[r2SCAN+rVV10] Co₈RhNi in P4/m: volume of the unit cell (10 atoms) = 110.6 Å³
[PET-OMat-S (machine-learned potential)] ordered PbSe₀.₅Te₀.₅ in R3m (remark: doubtful: it relaxed to a cell whose proportions differ from the given one's by over 8%): unit cell volume (hexagonal axes) = 515.4 Å³, number of atoms in the cell = 12
[DFT-PBEsol] magnesium metastannate in Cmcm: unit-cell volume = 217.2 Å³, number of formula units Z = 4, volume per atom = 10.86 Å³
[DFT (LDA)] Sc3LiAl2 in P4/mmm: unit cell volume (Z = 1) = 111.9 Å³